First-principles data

* rhombohedral Y4Mg3Tl(11-23) (R-3m): r2SCAN surface energy σ 1.13 J m-2
* monoclinic Ag2GaS3 (Cc), at 300 K: r2SCAN cutoff frequency for 50% of the phonon heat transport 25 cm-1, cutoff frequency for 90% of the phonon heat transport 63 cm-1
* tetragonal Li5La5Si4N12 (P-4b2), zirconium replacing lanthanum (Zr(La)), site 2d at 0 0.5 0.5: r2SCAN with HSE06 band edges (remark: further charges may be stable) trap level Et − Ev (0/+1) 3.20 eV, trap depth Ec − Et (0/+1) 0.33 eV
* hexagonal LaPd3Ga2 (P6/mmm): r2SCAN average Bader volume per La atom 22.2 Å^3, average Bader volume per Pd atom 19.7 Å^3, average Bader volume per Ga atom 14.2 Å^3
* monoclinic K2C6O4Br2·2H2O (P21/c): r2SCAN+rVV10 occupation n_2p per O atom 4.8, DOS-weighted average of E − E_VBM over occupied O 2p states -4.12 eV, occupation n_4p per Br atom 5.0, DOS-weighted average of E − E_VBM over occupied Br 4p states -2.91 eV
* tetragonal SrAu2GaGe (P4/nmm): r2SCAN elastic modulus c11 130 GPa, elastic modulus c12 38.0 GPa, elastic modulus c13 68.4 GPa, elastic modulus c33 120 GPa, elastic modulus c44 33.8 GPa, elastic modulus c66 18.8 GPa
* rhombohedral Bi3AsTe6 (R3m), electrons as charge carriers: r2SCAN with spin–orbit coupling (remark: The undoped crystal's own electrons and holes change the coefficient by 10 μV/K or more up to 10¹⁹ per cm³ at 300 K, up to 10¹⁹ at 600 K and up to 10²⁰ at 900 K, and the second set's often at heavier doping and lower temperature too. Those values, of which some even have their sign reversed, hang on the gap, and on giving electrons and holes the same relaxation time. r2SCAN usually makes a gap too narrow. HSE06 gives these bands a gap of 0.07 eV) peak relaxation-time-normalized power factor at 300 K with S at least 100 μV K⁻¹ in absolute value 4.2 ×10¹⁰ W/(m K² s)
* orthorhombic CsYCdSe3 (Cmcm), fluorine replacing selenium (F(Se)), site 8f at 0 0.38 0.54: r2SCAN+rVV10 with HSE06 band edges (remark: further charges may be stable) trap level Et − Ev (-1/+1) 1.98 eV, trap depth Ec − Et (-1/+1) 1.16 eV
* monoclinic CsCeS2Cl (P21/m): r2SCAN+rVV10 shifted to the HSE06 gap n (λ = 589 nm, E at 10° to c) 2.11, refractive index at 589 nm in a direction 19° from the a axis 2.31, refractive index nb at 589 nm 2.64
* monoclinic C7H5O2I (P21): r2SCAN+rVV10 effective mass of electrons 5.60 mₑ
* rhombohedral SrSn2As2 (R-3m): r2SCAN+rVV10 (remark: may be too low, without LO-TO splitting) maximum phonon wavenumber 199 cm-1
* orthorhombic CaPtIn2 (Cmcm): the Boltzmann equation for a metal (r2SCAN, scaled by Ziman's formula, with PBEsol's spin-orbit correction) phonon-limited resistivity at 77 K from the Ziman formula (r2SCAN, including any spin-orbit correction) 3.35 uOhm cm
* tetragonal La2YGaC (P4/mmm): r2SCAN principal component of the electric field gradient at the gallium site -1.35 ×10²¹ V/m², ηQ(Ga) 0.00, absolute value of the nuclear quadrupole coupling constant of gallium 5.58 MHz, max. NQR freq. (Ga) 2.79 MHz, principal component of the electric field gradient at the carbon site 0.10 ×10²¹ V/m², ηQ(C) 0.00
* La3Zn2 (P4/mmm): r2SCAN partial DOS of La 5d states at EF per eV and La atom 1.20, partial DOS of La 4f states at EF per eV and La atom 0.12, partial DOS of Zn 3d states at EF per eV and Zn atom 0.019
* cubic ScAgIn2 (Fm-3m): PBEsol lowest Γ-point phonon frequency excluding acoustic modes (imaginary reported as negative) 89.25 cm-1
* cubic NaTl4Np3O12 (Im-3m): HSE06 calculated band-gap energy 0.00 eV
* cubic La3Ni6Ga2 (Im-3m): r2SCAN Drude plasma frequency 1.79 eV, square root of the mean-square Fermi velocity 1.86 ×10⁵ m/s, figure of merit ρ0λ 31.8 ×10⁻¹⁶ Ω m²
* trigonal HoErO2S (P3m1): r2SCAN (remark: 4f levels left out) energy above the ground-state hull 0.0 meV per atom, crystal density 8.26 g cm⁻³
* orthorhombic YZr5In6 (Immm): r2SCAN ΔEf -0.43 eV atom⁻¹
* monoclinic Tl4SnSe4 (P21/c): r2SCAN with spin–orbit coupling energy separation of the spin-split valence bands 0.00 meV, valence-band spin-splitting strength αv 0.00 eV Å, spin-splitting energy ΔE (CB) 0.00 meV, linear spin-splitting coefficient of the conduction band 0.00 eV Å
* tetragonal Pd4Ag3 (I4/mmm): HSE06 volume 16.0 Å³ per atom
* monoclinic SnSiSe3 (P21/c): r2SCAN r2SCAN band gap without spin-orbit coupling 1.88 eV
* tetragonal Ca4AsPO (I4mm), oxygen vacancy (V(O)): DD-RSH-CAM (remark: further charges may be stable) trap level Et − Ev (+1/+2) 0.28 eV, trap depth Ec − Et (+1/+2) 2.06 eV, trap level Et − Ev (0/+1) 1.52 eV, trap depth Ec − Et (0/+1) 0.82 eV
* monoclinic Na2NdBiS4 (P2/m): HSE06 (remark: 4f levels left out) calculated minimum direct energy gap 2.85 eV
* trigonal AlGeTe3 (P-31m): r2SCAN+rVV10 rigidity modulus 16.6 GPa, Young's modulus of elasticity 41.8 GPa, Poisson's ratio ν 0.26, crystal density 5.37 g cm⁻³, incompressibility K 23.0 GPa, universal elastic anisotropy (AU) 4.9
* tetragonal Sr2ZnGa4Al3 (P-4m2): r2SCAN lattice constant a 4.370 Å, unit-cell parameter c 10.97 Å
* B4 zinc monoxide, complex of nitrogen replacing oxygen and a zinc vacancy (N(O)–V(Zn)): PBE0 (remark: N_O–v_Zn(+3) can rearrange into a lower defect; N_O–v_Zn can rearrange into a lower defect; the host may rearrange around N_O(+3)) E_bind for N(O)⁺³ + V(Zn)⁰ ⇌ (N(O)–V(Zn))⁺³ (> 0 is attractive) 5.27 eV
* La2MgVO6 (R-3): r2SCAN ΔEf -3.36 eV atom⁻¹
* trigonal TmCrTeO6 (P-31c): r2SCAN+U dNN(Te–O) 1.93 Å, dNN(Cr–O) 1.99 Å, dNN(Tm–O) 2.25 Å
* triclinic potassium gadolinium double molybdate: r2SCAN principal component of the electric field gradient at the potassium site 1.38 ×10²¹ V/m², ηQ(K) 0.38, absolute value of the nuclear quadrupole coupling constant of potassium 2.01 MHz, max. NQR freq. (K) 1.03 MHz, principal component of the electric field gradient at the gadolinium site -5.53 ×10²¹ V/m², ηQ(Gd) 0.62
* orthorhombic TaIr (Cmmm): HSE12s density of states within about 0.2 eV of the Fermi energy 0.556 states/eV per atom, average band velocity magnitude at EF 5.662 10⁵ m/s
* monoclinic Ca2MgNpO6 (P21/c): r2SCAN magnetic moment per atom 0.10 Bohr magnetons per atom